* monoclinic Li3O4Sb in P2/c: HSE06 calculated band gap 5.15 eV
* LaAg2F6 in C2/m: r²SCAN states at the Fermi level 0.39 per eV per atom
* cubic AlCuIrSc in F-43m: r²SCAN energy of formation -0.72 eV per atom
* tetragonal Ca5MgZn4 in P4/mmm: r²SCAN (remark: metallic, and in good metals electrons carry most of the heat) bulk over shear modulus 1.48, longitudinal sound speed 4.52 km/s, transverse sound speed 2.69 km/s, mean sound speed 2.98 km/s, Debye temperature 301 K, minimum lattice thermal conductivity 0.63 W/(m K)
* triclinic C8H20Cl2N2O3Pt in P-1: r²SCAN+rVV10 energy of formation -0.39 eV per atom
* Ca4Au3In in Pmmm: r²SCAN daylight through a 10 nm film 62 %, width of hyperbolic range 0.00 eV, mean interband ε2 from 800 to 2500 nm 36
* monoclinic CaGaO5Sb in C2/c: r²SCAN field gradient Vzz (Ca) 6.03 ×10²¹ V/m², field gradient's asymmetry (Ca) 0.19, quadrupole coupling size (Ca) 5.95 MHz, highest NQR line (Ca) 1.27 MHz, field gradient Vzz (Ga) 3.10 ×10²¹ V/m², field gradient's asymmetry (Ga) 0.68
* orthorhombic Cl5Fr4K in Immm: r²SCAN+rVV10 energy above hull 55 meV/atom, density 4.47 g/cm³, formation energy with spin-orbit coupling -2.216 eV/atom
* monoclinic Ag6Au2Zn in C2/m: r²SCAN density 11.9 g/cm³
* Mg6Pd10Ag in P-31m: r²SCAN field gradient Vzz (Mg) 0.47 ×10²¹ V/m², field gradient's asymmetry (Mg) 0.52, quadrupole coupling size (Mg) 2.24 MHz, highest NQR line (Mg) 0.642 MHz
* Cr(100) on top of MnO2(100): r²SCAN+rVV10 (remark: this method failed a lab check: work of separation) work of separation 3.84 J/m²
* Ba2Au3 in R-3m: GGA-PBEsol resistivity times mean free path, ρλ (in the basal plane) 21.01 10⁻¹⁶ Ω m², resistivity times mean free path, ρλ (along c) 22.92 10⁻¹⁶ Ω m², Poisson's ratio (Hill average) 0.338, longitudinal speed of sound in a polycrystal 2.519 km/s, transverse speed of sound in a polycrystal 1.248 km/s, elastic Debye temperature 133.6 K
* CaY2TiO6 in Cmcm: r²SCAN net moment 0.00 μB per atom
* tetragonal Ta2TiW2 in I4mm: r²SCAN volume 16.8 Å³ per atom
* trigonal BaO6Sb2 in P-31m: GW (G₀W₀@r²SCAN) calculated band gap 5.65 eV
* tetragonal MnO6Ti2Y in P4_2/nmc: r²SCAN calculated band gap 0.00 eV